Computed values

Ca2Pt4Ge3P (P-4m2)
functional: r²SCAN
principal component of the electric field gradient at the calcium site: -0.38 ×10²¹ V/m²
asymmetry parameter of the electric field gradient at Ca: 0.13
magnitude of CQ(Ca): 0.374 MHz
maximum calcium nuclear quadrupole resonance (NQR) frequency: 0.080 MHz
principal component of the electric field gradient at the phosphorus site: -3.34 ×10²¹ V/m²
asymmetry parameter of the electric field gradient at P: 0.00

YGe3N5 (P212121)
functional: r²SCAN
formation energy with respect to competing phases: 38 meV per atom

hexagonal tungsten disilicide, Si-site P
functional: HSE
remark: further charges may be stable
(0/+1) defect level above the top of the valence band: 0.44 eV
(0/+1) defect level below the bottom of the conduction band: 0.00 eV

Ru2Al3 (I4/mmm), biaxial ε∥ = -3%, (110) plane
functional: revTPSS
average DOS within approximately ±0.2 eV of the Fermi level: 0.253 states/eV per atom
ΔE vs. the undeformed cell: 33.80 meV per atom
average in-plane stress (tensile positive): -14.30 GPa

La5Pt2Al3 (Cmcm)
functional: r²SCAN
plasma frequency ωp: 1.96 eV
rms Fermi velocity ⟨v_F²⟩^(1/2): 2.18 ×10⁵ m/s
ρλ: 30.4 ×10⁻¹⁶ Ω m²
minimum plasma frequency: 1.81 eV
maximum Drude plasma frequency: 2.15 eV
ρ0λ along the best axis: 26.4 ×10⁻¹⁶ Ω m²

TlFePaO5 (P-1)
functional: r2SCAN+U
volume: 16.0 A^3/atom

Pt3Ga (Pm-3m), on the lattice of Pt3Pb
functional: HSE
average DOS within approximately ±0.2 eV of the Fermi level: 0.686 states/eV per atom
average Fermi velocity: 3.731 10⁵ m/s

CaY2SnO6 (R3)
functional: r²SCAN
remark: doubtful
hole effective mass mh* harmonically averaged over directions: 2.402 m_e

RaTcH9 (P6_3/mmc)
functional: r²SCAN
convex hull distance ΔE_hull: 0.0 meV per atom
cohesion energy: 2.89 eV per atom
D_calc: 4.55 g cm⁻³
SOC-corrected formation energy: -0.280 eV per atom

MnGaAlSe4 (I-4)
functional: r2SCAN+rVV10
formation enthalpy: -0.88 eV per atom

Na2TlGdI6 (C2)
functional: r2SCAN+rVV10
formation enthalpy: -1.35 eV per atom

Ba4AsTe2Br (I4/mmm), neutral As-site vacancy, As-rich conditions
functional: r2SCAN+rVV10
E_f: 3.41 eV

Mn3ZnC (Pm-3m)
functional: r2SCAN+DMFT at 600 K with a fixed double counting, paramagnetic
calculated paramagnetic-phase band gap from dynamical mean-field theory: 0.0 eV
maximum instantaneous local moment along a single axis (DMFT): 2.82 Bohr magnetons
largest long-lived local moment of the paramagnet along a single axis from dynamical mean-field theory: 2.24 Bohr magnetons

Mg3BiSb (P3m1)
functional: r2SCAN+rVV10
volume: 26.7 A^3/atom

Na3Co4Sn13 (Pm-3n), double counting: fixed, bands: pbesol, kelvin: 600
functional: PBEsol+DMFT at 600 K with a fixed double counting
relative DMFT spectral weight of the magnetic ions at the poorer gap edge (taken as 0 for no gap or a gap set by a wide band): 0.00 %

double perovskite Sr2DyRuO6, for T = 300 K
functional: r²SCAN
κph: 3.2 W/m·K
lattice thermal conductivity κl in the absence of isotopic disorder: 3.2 W/m·K
phonon thermal conductivity κph in grains of size 100 nm: 2.4 W/m·K
phonon thermal diffusivity: 1.3 mm²/s
isochoric volumetric heat capacity: 2.47 MJ/(m³ K)
heat-capacity-weighted anharmonic phonon linewidth as a percentage of frequency: 2.8

Hg7STe6 (R-3m)
functional: SevenNet-0 (machine-learned potential)
wavenumber of the lowest-lying optical phonon at the Brillouin zone centre (negative if imaginary): -142.1 1/cm

ordered Bi2Se0.5S2.5(11-2) (C2/m), Bi2S2-terminated, with SeS beneath, from the bulk band edges
functional: r2SCAN+rVV10
valence band maximum below the vacuum level: 5.16 eV

AgPd2Te4 (P2/m)
functional: r2SCAN+rVV10
remark: metallic, and in good metals electrons carry most of the heat
Pugh's ratio B/G: 3.22
speed of longitudinal sound waves: 3.38 km s⁻¹
transverse elastic wave velocity vt: 1.59 km s⁻¹
average sound velocity: 1.78 km s⁻¹
ΘD: 183 K
minimum lattice thermal conductivity κ_min: 0.43 W/m·K

Ga2TeS2 (Cc)
functional: r2SCAN+rVV10
number of electrons in occupied 4s states per Ga atom: 1.0
mean energy of the filled gallium 4s states measured from the valence band edge: -7.32 eV
number of electrons in occupied 4p states per Ga atom: 1.7
number of electrons in occupied 5s states per Te atom: 1.7
mean energy of the filled tellurium 5s states measured from the valence band edge: -10.65 eV
number of electrons in occupied 5p states per Te atom: 4.1

C9H11Cd2NO13(100) (P-1), terminated by H (out of H2O2), with a half layer of H, HO2 (out of H2O2) and 2 O beneath, from the bulk band edges
functional: HSE
surface electron affinity (EA): 3.19 eV

Sr4Pd5P5 (Cmcm)
functional: r²SCAN
C_abs/V of a small sphere in water (400–700 nm): 21 μm²/μm³
C_abs/V of a small sphere in water (700–1350 nm): 9.4 μm²/μm³

B2AsP (I-42d)
functional: r2SCAN+rVV10
r2SCAN-BTE κl ∥ a at 300 K: 269.00 W/m·K
κ_lat,b (300 K, BTE, r2SCAN): 269.00 W/m·K
lattice contribution to the c-axis thermal conductivity at 300 K from Boltzmann transport theory at the r2SCAN level: 268.03 W/m·K
thermal-conductivity-weighted median phonon mean free path at 300 K from r2SCAN BTE calculations: 744.5 nm
mean κ_lat at 300 K with no phonon–isotope scattering (r2SCAN phonon BTE): 280.52 W/m·K
r2SCAN BTE 4ph share of heat-carrying phonon scattering at T = 300 K: 3.5 %

SrNiO(BO3) (Pnma)
functional: r2SCAN+U
remark: the magnetic order is undecided
site magnetic moment (max.): 1.00 Bohr magnetons
magnetic polarization J: 0.15 T
energy advantage of parallel spin alignment over the best alternative arrangement: 0.0 meV per magnetic atom